crystal; space group; case; theory; result
Ga3FeZr3Ge2; P-62m, #189; -; DFT-r2SCAN; net magnetic moment 0.00 μB/atom
Ta3AsP6O24; R3, #146; -; r2SCAN shifted to the HSE06 gap; "refractive index at 589 nm (across c) 1.81; refractive index at 589 nm (along c) 1.80"
Co2NbYSb2; Pmn2_1, #31; -; DFT-r2SCAN; "energy above hull 69 meV/atom; cohesive energy 4.76 eV/atom; density 7.89 g/cm³; formation energy with spin-orbit coupling -0.575 eV/atom"
Ba2MgWO6 (100)/NiO (100) heterointerface; -; -; r2SCAN+rVV10 with HSE06 band edges; "valence offset (film less substrate) -1.51 eV; conduction offset (film less substrate) -1.85 eV"
MnSbS2Br; C2/m, #12; at 300 K; r2SCAN+rVV10; "frequency below which heat is carried (50%) 39 cm-1; frequency below which heat is carried (90%) 117 cm-1"
SrMgGa2Al; I-4m2; -; PBEsol+D3(BJ); volume 21.1 Å³/atom
Mn3C2; R-3c, #167; -; DFT-r2SCAN; mean interband ε2 from 800 to 2500 nm 29
Co15B16Sb; Cm, #8; Sb in dilute solid solution; DFT-r2SCAN; "heat of solution of the dopant 6.34 eV; heat of solution of the dopant at saturation 6.34 eV; change of volume by one atom of the dopant 11.6 Å³"